First-principles data

Electrons in the conduction band of elpasolite-type (NH4)2NaInF6 was studied in HSE06 + SOC, where its (S²σ/τ)_max at T = 300 K equals 3.1 ×10¹⁰ W/(m K² s), its (S²σ/τ)_max at T = 600 K equals 8.6 ×10¹⁰ W/(m K² s) and its (S²σ/τ)_max at T = 900 K equals 15 ×10¹⁰ W/(m K² s).
Within HSE06 + SOC, p-type conduction in inverse spinel MgIn2O4 (space group P4_122) is found to have a (S²σ/τ)_max at T = 300 K of 23 ×10¹⁰ W/(m K² s), a (S²σ/τ)_max at T = 600 K of 30 ×10¹⁰ W/(m K² s) and a (S²σ/τ)_max at T = 900 K of 30 ×10¹⁰ W/(m K² s).